Simulation summary

| formula | space group | theory | result |
|---|---|---|---|
| tetragonal Nb₄TaMo₃ | P4/mmm | N12 | unit cell volume 133.8 Å³; number of atoms in the cell 8 |
| hexagonal MoN₂ | P6̄m2 | vdW-DF-cx | unit cell volume 28.35 Å³; number of formula units Z 1 |
| hexagonal TiTe | P6₃/mmc | r²SCAN | cell volume V 92.68 Å³; number of atoms in the cell 4 |
| AgTlMnTe2 | F222 | GGA-PBEsol | unit cell volume (Z = 4) 533.1 Å³ |
| tetragonal CoPtCu | I4mm | GGA-PBE | conventional cell volume 78.24 Å³; number of atoms in the cell 6 |
| rocksalt LaS | - | GGA-PBEsol | volume of the unit cell 195.8 Å³; number of atoms in the cell 8; volume per atom 24.47 Å³ |
| hexagonal LaLiO₂ | P6₃/mmc | HISS | unit cell volume 141.4 Å³; number of atoms in the cell 8 |
| cubic Cs₃LiF₄ | Pm3̄m | PET-OMAD-S (machine-learned potential) | volume of the unit cell (8 atoms) 190.6 Å³ |
| InGa5Sb6 | P31m | r²SCAN | conventional cell volume 357.6 Å³; number of formula units Z 1 |
| CsCl-type TiRu | - | GGA-PBEsol | unit-cell volume 28.21 Å³; number of formula units Z 1; volume per atom 14.11 Å³ |
| cubic RbAuBr₆ | F4̄3m | r2SCAN+rVV10 | cell volume (Z = 4) 1078 Å³; volume per atom 33.70 Å³ |
| Nb₆Co₁₆Si₇ G phase | - | r²SCAN | conventional cell volume (116 atoms) 1392 Å³; volume per atom 12.00 Å³ |
| monoclinic ZrNiAg₂ | P2₁/m | r²SCAN | conventional cell volume 1367 Å³; number of formula units Z 20; volume per atom 17.09 Å³ |
| tetragonal CsO₄I | I4₁/amd | MACE-MPA-0 (machine-learned potential) | unit cell volume 604.5 Å³; number of formula units Z 4; volume per atom 25.19 Å³ |
| tetragonal Ba₄OF₆ | P4₂/nmc | r²SCAN | unit cell volume (22 atoms) 473.7 Å³ |
| tetragonal Cd₂HgS₃ | I4̄m2 | Stillinger-Weber (force field) | unit cell volume (12 atoms) 299.2 Å³ |